Computed values

compound  symmetry  case  theory  frequency below which heat is carried (50%) [cm-1]  frequency below which heat is carried (90%) [cm-1]
ordered GaAs<sub>0.75</sub>P<sub>0.25</sub>  P-43m, #215  evaluated at temperature T = 300 K  r²SCAN  52  113
In1 Ir1 Mg1 Zr1  F-43m, #216  evaluated at temperature T = 600 K  r²SCAN  58  123
Cr1 La3 O6 S3 W1  P6<sub>3</sub>/m, #176  evaluated at temperature T = 600 K  r²SCAN  57  298
Ba1 Se4 Y2  Pnma, #62  evaluated at temperature T = 300 K  r2SCAN+rVV10  46  112
C1 Nb2  P-3m1, #164  evaluated at temperature T = 600 K  r²SCAN  162  223
Al3 Cu2  P-3m1, #164  evaluated at temperature T = 600 K  r²SCAN  81  150
Cu2ZnSiTe2Se2  Fmm2  at 300 K  r²SCAN  33  73
NaGaGe<sub>2</sub>O<sub>6</sub> pyroxene  -  evaluated at temperature T = 300 K  r²SCAN  66  206
Bi2 O16 Te2 W3  C2/c, #15  evaluated at temperature T = 300 K  r²SCAN  44  343
O11 Ti4 Y2  C2/c, #15  evaluated at temperature T = 300 K  r²SCAN  66  270
koechlinite (Bi<sub>2</sub>MoO<sub>6</sub>)  -  evaluated at temperature T = 300 K  r²SCAN  48  459
low-temperature 4H-SrMnO<sub>3</sub>  -  evaluated at temperature T = 300 K  r2SCAN+U  101  427
Gd2 O7 Si2  P2<sub>1</sub>/c, #14  evaluated at temperature T = 600 K  r²SCAN  54  248
Cd1 K4 P2  R-3m, #166  evaluated at temperature T = 300 K  r2SCAN+rVV10  32  96
ordered Hf<sub>0.125</sub>Ti<sub>0.875</sub>N  Fm-3m, #225  evaluated at temperature T = 600 K  r²SCAN  93  207
Mg2 P1 Se1  R3m, #160  evaluated at temperature T = 300 K  r²SCAN  85  172
As3 N1 Sn2 Zn2  C2, #5  evaluated at temperature T = 300 K  r²SCAN  41  93
M'-fergusonite ErTaO<sub>4</sub>  -  evaluated at temperature T = 300 K  r²SCAN  66  298
Co1 I12 Tb7  R-3, #148  evaluated at temperature T = 600 K  r2SCAN+rVV10  20  55
Er<sub>2</sub>MgSe<sub>4</sub> spinel  -  evaluated at temperature T = 300 K  r2SCAN+rVV10  29  75
Mn2 Ni1 O6  P-31m, #162  evaluated at temperature T = 600 K  r2SCAN+U  112  258
Fe1 O7 P2 Pb1  P2<sub>1</sub>/c, #14  evaluated at temperature T = 600 K  r2SCAN+U  40  288
orthorhombic perovskite NdCoO<sub>3</sub>  -  evaluated at temperature T = 600 K  r2SCAN+U  63  299
half-Heusler TiIrAs  F-43m  at 600 K  r²SCAN  73  139
Ni1 Pt1 S4  P2/m, #10  evaluated at temperature T = 300 K  r2SCAN+rVV10  78  146
rhombohedral Bi  R-3m  at 300 K  r2SCAN+rVV10  34  53
CaSeO3  Pnma  at 600 K  r²SCAN  69  186
Ga4 O7 Sr1  C2/c, #15  evaluated at temperature T = 300 K  r²SCAN  53  178
calcite LuBO<sub>3</sub>  R-3c, #167  evaluated at temperature T = 600 K  r²SCAN  61  169
La1 Na1 Pb2 S4  I4/mmm, #139  evaluated at temperature T = 300 K  r2SCAN+rVV10  42  159
O3 W1  P2<sub>1</sub>/c, #14  evaluated at temperature T = 600 K  r²SCAN  88  330
Al1 Gd3 S7 Zn1  P6<sub>3</sub>, #173  evaluated at temperature T = 300 K  r²SCAN  38  88